DFT results

Nb2Se [P4/nmm] by r2SCAN+rVV10 -> elastic constant (C11) 251 GPa, elastic constant (C12) 116 GPa, elastic constant (C13) 28.0 GPa, elastic constant (C33) 74.2 GPa, elastic constant (C44) 24.4 GPa, elastic constant (C66) 95.4 GPa
monoclinic Cu3 Ga2 Pt4 [C2/m, no. 12] by DFT-r2SCAN -> elastic constant (C44) 73.1 GPa, elastic constant (C55) 45.0 GPa, elastic constant (C66) 88.0 GPa, elastic constant (C15) 43.7 GPa, elastic constant (C25) -26.0 GPa, elastic constant (C35) -9.9 GPa
triclinic Ca2 Mn1 O6 Ta1 [P-1, no. 2] by r2SCAN+U -> elastic constant (C11) 260 GPa, elastic constant (C12) 109 GPa, elastic constant (C13) 104 GPa, elastic constant (C22) 273 GPa, elastic constant (C23) 113 GPa, elastic constant (C33) 317 GPa
orthorhombic Cl1 Ge1 H3 [Cmc2$_{1}$, no. 36] by r2SCAN+rVV10 -> elastic constant (C44) 4.2 GPa, elastic constant (C55) 6.7 GPa, elastic constant (C66) 2.9 GPa
orthorhombic Cu1 Pt1 Zn2 [Pmmn, no. 59] by DFT-r2SCAN -> elastic constant (C44) 52.3 GPa, elastic constant (C55) 19.4 GPa, elastic constant (C66) 50.3 GPa
Ca3Cu2Ga4 [C2/m] by DFT-r2SCAN -> elastic constant (C46) -5.6 GPa
Ca2InN2 [C2/m] by DFT-r2SCAN -> elastic constant (C46) 11.8 GPa
monoclinic Ba1 Pd3 Si2 [C2/m, no. 12] by DFT-r2SCAN -> elastic constant (C11) 120 GPa, elastic constant (C12) 92.7 GPa, elastic constant (C13) 85.4 GPa, elastic constant (C22) 135 GPa, elastic constant (C23) 63.4 GPa, elastic constant (C33) 138 GPa
KHCO3 [P21/c] by r2SCAN+rVV10 -> elastic constant (C46) -3.0 GPa
monoclinic Ca1 Nb1 O6 W1 [Pc, no. 7] by r2SCAN+U -> elastic constant (C11) 208 GPa, elastic constant (C12) 152 GPa, elastic constant (C13) 93.0 GPa, elastic constant (C22) 214 GPa, elastic constant (C23) 96.9 GPa, elastic constant (C33) 348 GPa
Cu2ScSe3 [C2/m] by DFT-r2SCAN -> elastic constant (C44) 16.2 GPa, elastic constant (C55) 22.0 GPa, elastic constant (C66) 21.1 GPa, elastic constant (C15) 16.2 GPa, elastic constant (C25) 7.9 GPa, elastic constant (C35) 6.7 GPa
hexagonal Au1 C2 Ge1 Zr4 [P-6m2, no. 187] by DFT-r2SCAN -> elastic constant (C11) 255 GPa, elastic constant (C12) 103 GPa, elastic constant (C13) 102 GPa, elastic constant (C33) 258 GPa, elastic constant (C44) 57.7 GPa
wurtz-stannite AgCd2GaSe4 [Pmn21] by r2SCAN+rVV10 -> elastic constant (C11) 76.8 GPa, elastic constant (C12) 48.0 GPa, elastic constant (C13) 41.6 GPa, elastic constant (C22) 76.8 GPa, elastic constant (C23) 41.9 GPa, elastic constant (C33) 91.1 GPa
monoclinic Nd2 O5 Si1 [P2$_{1}$/c, no. 14] by DFT-r2SCAN -> elastic constant (C46) 11.4 GPa
monoclinic Cu3 Mg9 Sr1 [C2/m, no. 12] by DFT-r2SCAN -> elastic constant (C46) 0.7 GPa
c-Hf$_{3}$N$_{4}$ by DFT-r2SCAN -> elastic constant (C11) 403 GPa, elastic constant (C12) 124 GPa, elastic constant (C44) 105 GPa